## tetragonal PbZnSe2 (space group #123)
DFT-r2SCAN results
mean atomic volume: 22.9 Å³/atom

## Ca5Al2P6 (space group Pbam), interstitial H, in the growth that favours it most
r2SCAN with HSE06 band edges results
remark: further charges may be stable
ΔE_f(q = +1) with the Fermi energy at the VBM: 0.81 eV
ΔE_f(q = -1) with the Fermi energy at the VBM: 1.99 eV

## a-O66.67Ti33.33, Ag replacing Ti (Ag_Ti), mean over sites
DFT-HSE06 results
remark: this method failed its lab check; a learned potential made the glass
ε(-/0) − E_v: 1.79 eV
E_c − ε(-/0): 2.45 eV
ε(2-/-) − E_v: 1.84 eV
E_c − ε(2-/-): 2.40 eV
ε(3-/2-) − E_v: 2.04 eV
E_c − ε(3-/2-): 2.20 eV

## tetragonal YPt5As (space group #123)
DFT-r2SCAN results
shear modulus G: 57 GPa
Young's modulus (Y): 157 GPa

## tetragonal CaNi2As2 (space group #129)
BLYP results
remark: doubtful: the k-mesh, or the interpolation on it, may be too coarse
density of electronic states g(E) within roughly 0.2 eV on either side of the Fermi level: 0.613 states/eV per atom

## cubic SrAuSi (space group #198)
DFT-r2SCAN results
solar absorptance of an opaque sample: 50 %
light transmittance τ_v of a 10 nm layer: 34 %
absorptive part ε_2 of the interband dielectric function averaged from 800 to 2500 nm: 31

## rhombohedral Ni2FeSnO6 (space group #146)
DFT-HSE06 results
calculated spin-resolved band gap (one channel): 4.66 eV

## tetragonal CaLaRu2Sn2 (space group #99)
DFT-r2SCAN results
average Bader volume of Ca: 15.4 Å^3
average Bader volume of La: 25.3 Å^3
average Bader volume of Ru: 21.6 Å^3
average Bader volume of Sn: 31.7 Å^3

## orthorhombic YAuGeTe3 (space group #63)
r2SCAN+rVV10 results
real permittivity ε′ at 633 nm: 20
imaginary part of the dielectric function at 633 nm: 17

## orthorhombic BaPdAs2 (space group #63), holes
HSE06 + spin-orbit coupling results
Seebeck coefficient α for a doping density of 1e+18/cm³ at room temperature: 0 μV K⁻¹
Seebeck coefficient α for a doping density of 1e+19/cm³ at room temperature: 0 μV K⁻¹
Seebeck coefficient α for a doping density of 1e+20/cm³ at room temperature: 0 μV K⁻¹
Seebeck coefficient α for a doping density of 1e+21/cm³ at room temperature: 4 μV K⁻¹

## rhombohedral KZn4P3 (space group #166), Li replacing Zn (Li_Zn), site 6c at 0 0 0.2, in the growth that favours it most
r2SCAN with HSE06 band edges results
ΔE_f(q = +1) with the Fermi energy at the VBM: 1.04 eV
ΔE_f(q = 0) with the Fermi energy at the VBM: 0.40 eV
ΔE_f(q = -1) with the Fermi energy at the VBM: 0.41 eV

## trigonal Ba3Fe2RuO9 (space group #164)
DFT-r2SCAN results
average Fe spin magnetic moment within the atomic sphere: 3.69 Bohr magnetons

## trigonal Pb2CdI6 (space group #162)
DFT-HSE06 results
calculated bandgap: 3.05 eV

## monoclinic NaSCN·2H2O (space group #15)
r2SCAN+rVV10 results
mean Bader charge on sodium atoms: 0.89 e
mean Bader charge on carbon atoms: 0.55 e
mean Bader charge on oxygen atoms: -1.24 e
mean Bader charge on nitrogen atoms: -1.45 e
mean Bader charge on hydrogen atoms: 0.60 e
mean Bader charge on sulfur atoms: 0.10 e

## Ti3Co2Cu (space group P-3m1)
EAM (force field) results
mean atomic volume: 14.3 Å³/atom

## Ca6Bi3As (space group P21/c)
r2SCAN+rVV10 results
conduction-band density-of-states effective mass: 0.16 mₑ
effective density of states for electrons at room temperature: 1.6e+18 cm⁻³
energy offset of the second conduction band from the first: 0.11 eV
hole effective mass: 0.82 mₑ
valence band DOS mass: 0.92 mₑ
valence band effective density of states N_v at room temperature: 2.2e+19 cm⁻³